[r²SCAN+rVV10] AcGaS3 in C2/m: E_hull = 2 meV atom⁻¹, crystal binding energy relative to isolated atoms = 4.91 eV per atom, density ρ = 5.34 g cm⁻³, energy of formation including the spin-orbit interaction = -1.689 eV per atom
[r²SCAN+rVV10] Ba2OS in Cmc2_1: E_hull = 129 meV atom⁻¹, crystal binding energy relative to isolated atoms = 5.11 eV per atom, density ρ = 4.51 g cm⁻³